We ran r²SCAN on hexagonal Sr2NiAuAs2 in P-6m2, no. 187 and found that its ε_2^inter(3 eV) is 7.0 and its ε_2^inter(5 eV) is 5.3.
We ran r²SCAN on monoclinic Nb2VSe4 in C2/m, no. 12 and found that its incompressibility is 86 GPa.
When hexagonal CsTlSc2S4 in P-6m2, no. 187 is calculated with r²SCAN, the CBM effective mass is 0.90 m_0.
When Cs4SiBr3 in I-43m is calculated with r²SCAN, the magnetic moment per atom is 0.0 μB/atom.
We ran r2SCAN+rVV10 on monoclinic BaCeAlS4 in P21/m, no. 11 and found that its average QTAIM atomic volume of Ba is 26.8 Å3, its average QTAIM atomic volume of Ce is 20.3 Å3, its average QTAIM atomic volume of Al is 4.7 Å3 and its average QTAIM atomic volume of S is 31.3 Å3.
We ran r²SCAN on trigonal K3ErSb2O6 in P-3m1, no. 164 and found that its average net Bader charge per K atom is 0.83 e, its average net Bader charge per Er atom is 2.24 e, its average net Bader charge per Sb atom is 1.73 e and its average net Bader charge per O atom is -1.37 e.
When LaRhSe in P3m1 is calculated with r²SCAN, the shortest Rh–Se distance is 2.52 angstrom and the shortest La–Rh distance is 3.13 angstrom.
We ran r2SCAN+rVV10 on Al9.7Ta9Hf8.4Si6.4O66.6 glass (remark: a learned potential made the glass) and found that its phonon heat capacity C_v(100 K) in the harmonic approximation is 0.145 J g⁻¹ K⁻¹, its phonon heat capacity C_v(150 K) in the harmonic approximation is 0.221 J g⁻¹ K⁻¹, its phonon heat capacity C_v(200 K) in the harmonic approximation is 0.283 J g⁻¹ K⁻¹, its phonon heat capacity C_v(250 K) in the harmonic approximation is 0.333 J g⁻¹ K⁻¹, its phonon heat capacity C_v(300 K) in the harmonic approximation is 0.372 J g⁻¹ K⁻¹ and its phonon heat capacity C_v(400 K) in the harmonic approximation is 0.425 J g⁻¹ K⁻¹.
We ran r2SCAN+U+rVV10 on KFe2PdI8 in P-1 and found that its shortest Fe–I distance is 2.59 angstrom, its shortest Pd–I distance is 2.69 angstrom and its shortest K–I distance is 3.46 angstrom.
When tetragonal Cu5SnP in P4/mmm, no. 123 is calculated with r²SCAN, the lightness in the CIE L*a*b* color space is 72, the a* is -1, the CIELAB b* (+ yellow, − blue) is -2 and the C*_ab is 2.
We ran HSE06 on trigonal Bi4SiSe7 in P-3m1, no. 164 and found that its calculated direct band gap is 0.80 eV.
When Ca4O(PO4)2 in P21 is calculated with r²SCAN, the n for E ∥ (θ = 77° from z, φ = 180° from x) is 1.675, the refractive index n_b (E ∥ b) is 1.677 and the n for E ∥ (θ = 13° from z, φ = 0° from x) is 1.684. Experiment gives it a refractive index of 1.651 (at 589 nm, middle principal value).
We ran r²SCAN on monoclinic Sr2La6Cu3IrO16 in C2/m, no. 12 and found that its site-projected magnetic moment of Ir is 0.50 μB.
We ran r²SCAN on orthorhombic CdNiSnO4 in Imma, no. 74 and found that its site magnetic moment (max.) is 1.65 μB, its magnetization is 0.00 T and its energy by which FM order is favored over the best competing order is -8 meV per magnetic atom.
We ran r2SCAN+U on triclinic Li3FeIrO5 in P-1, no. 2 and found that its CBM effective mass is 41.00 m_0.
We ran HSE06 on CrB-type ZrAl (remark: without LO-TO splitting) and found that its maximum zone-center phonon frequency (no LO-TO splitting) is 391 1/cm.
When orthorhombic Cu5Al2 in Cccm, no. 66 is calculated with r²SCAN, the ΔH_f is -0.1 eV per atom.
We ran r2SCAN, quasi-harmonic to first order on Ca2ZrO4 in Pbam and found that its direction-averaged linear expansion coefficient α_L(300 K) computed with the r2SCAN functional is 10.42 ppm/°C, its mean α_L (r²SCAN, 300–1000 K) is 11.8 ppm/°C, its mode-averaged Grüneisen parameter at room temperature calculated with the r²SCAN functional is 1.60 and its thermal pressure coefficient αK_T at room temperature calculated with r²SCAN is 4.00 MPa/K.
We ran r2SCAN+rVV10 on K3PrDy2S6 in C2/m and found that its 3p orbital population per K atom (occupied states) is 6.0, its barycentre of the filled part of the K 3p band referenced to the valence band edge E_v is -12.67 eV, its 5d orbital population per Pr atom (occupied states) is 1.8, its 5d orbital population per Dy atom (occupied states) is 1.8, its 3p orbital population per S atom (occupied states) is 4.9 and its barycentre of the filled part of the S 3p band referenced to the valence band edge E_v is -1.37 eV.
When cubic vanadium nitride (100) grown on antifluorite diiridium phosphide (100), coincidence cell 3 is calculated with r2SCAN+rVV10, the separation work is 3.27 J/m2, the minimum interfacial distance is 2.12 angstrom and the CPD is -1.37 eV.
We ran optB86b-vdW on tetragonal Au2InAlSe4 in I-4, no. 82 (remark: doubtful: it includes the strain energy of another functional's geometry) and found that its ΔH_f is -0.3 eV per atom.
When monoclinic K2BaV3F12 in C2/m, no. 12 is calculated with r2SCAN+U, the shortest V–F distance is 1.87 angstrom, the shortest K–F distance is 2.50 angstrom and the shortest Ba–F distance is 2.67 angstrom.
We ran r²SCAN on monoclinic KNiO2 in C2/m, no. 12 and found that its formation energy ΔE_cp relative to the most competing phases is 14 meV/atom.
We ran rev-vdW-DF2 on cubic Mg2ScCu in F-43m, no. 216 (lattice parameters set to Mg2ScPd values) and found that its calculated band gap is 0.0 eV.